With r²SCAN with HSE06 band edges, we obtain for La on Ba's site in BaPbF6 (R-3) a unpaired electrons (charge +1) of 0.00, a unpaired electrons (charge 0) of 1 and a unpaired electrons (charge -1) of 0.00.

Calculations on a Eu dopant on a Zn site in zinc(II) selenide with r²SCAN with HSE06 band edges (remark: further charges may be stable) yield a unpaired electrons (charge +1) of 6 and a unpaired electrons (charge 0) of 7.

Calculations on antisite Al on the Sc sublattice in ScAlTeO6 (P-31c) with r²SCAN with HSE06 band edges (remark: further charges may be stable) yield a unpaired electrons (charge +1) of 1 and a unpaired electrons (charge 0) of 0.00.

Calculations on the In self-interstitial in cubic indium sesquioxide with r²SCAN with HSE06 band edges (remark: further charges may be stable) yield a unpaired electrons (charge +3) of 0.00 and a unpaired electrons (charge +2) of 1.

With r²SCAN with HSE06 band edges, we obtain for the La self-interstitial in lanthanum zirconium oxide (C2/m) (remark: further charges may be stable) a unpaired electrons (charge +3) of 0.00, a unpaired electrons (charge +2) of 1, a unpaired electrons (charge +1) of 0.00 and a unpaired electrons (charge -2) of 1.

With r²SCAN+rVV10 with HSE06 band edges, we obtain for a N dopant on an O site in orthorhombic lead monoxide a unpaired electrons (charge +3) of 2, a unpaired electrons (charge +1) of 0.00, a unpaired electrons (charge 0) of 1 and a unpaired electrons (charge -1) of 0.00.

Calculations on antisite Se on the Si sublattice in Ag2CdSiSe4 (I-42m) with r²SCAN+rVV10 with HSE06 band edges (remark: further charges may be stable) yield a unpaired electrons (charge 0) of 0.00, a unpaired electrons (charge -1) of 1 and a unpaired electrons (charge -2) of 0.00.

Calculations on In on Sr's site in Sr3In2P4 (Pnnm) (site 2a at 0 0 0) with r²SCAN+rVV10 with HSE06 band edges yield a unpaired electrons (charge +1) of 0.00, a unpaired electrons (charge 0) of 1 and a unpaired electrons (charge -1) of 0.00.

With r²SCAN with HSE06 band edges, we obtain for an Al dopant on a Ge site in Ag2BeGeS4 (I-4) a unpaired electrons (charge 0) of 1 and a unpaired electrons (charge -1) of 0.00.

Calculations on a C dopant on a P site in Ag2Cd3P10 (R3m) (3a position with (x, y, z) = (0, 0, 0.53)) with r²SCAN with HSE06 band edges yield a unpaired electrons (charge 0) of 1 and a unpaired electrons (charge -1) of 0.00.

With r²SCAN+rVV10 with HSE06 band edges, we obtain for a C dopant on a Bi site in Sm3Au3Bi4 (I-43d) a unpaired electrons (charge +1) of 0.00, a unpaired electrons (charge 0) of 1 and a unpaired electrons (charge -1) of 0.00.

With r²SCAN with HSE06 band edges, we obtain for a N dopant on an O site in bismuth(III) phosphate (P2_1/m) (Wyck. 2e, frac. coords [0.76, 0.25, 0.32]) a unpaired electrons (charge +1) of 2, a unpaired electrons (charge 0) of 1 and a unpaired electrons (charge -1) of 0.00.